At the r2SCAN+rVV10 level, La2 O7 Pb4 (space group P1̄) shows a distance between the nearest lead and oxygen atoms of 2.18 Å and a distance between the nearest lanthanum and oxygen atoms of 2.35 Å. At the r2SCAN level, In1 K6 O4 (space group P6₃mc) shows an E_f of -1.28 eV per atom. At the G₀W₀@r2SCAN level, α-Zn3P2 (space group P42/nmc) (start: r²SCAN) shows a minimum over k of E_c(k) − E_v(k) in r2SCAN-based G0W0 of 1.20 eV and a difference between the direct and fundamental band gaps (G0W0 from r2SCAN) of 0.00 eV. As measured, it has a band gap of 1.5 eV (tetragonal, direct). According to r2SCAN+rVV10 shifted to the HSE06 gap, B2 Ba3 S6 (space group C2/c) has a threshold energy for direct absorption of 1 per micrometer of 3.80 eV, a calculated absorption onset relative to the band gap of 0.70 eV, a threshold energy for direct absorption of 10 per micrometer of 4.52 eV, a direct absorption coefficient at 589 nm of 0.00 per μm and an ideal solar cell efficiency for a 0.5 μm thick absorber with direct absorption only of 0.8 %.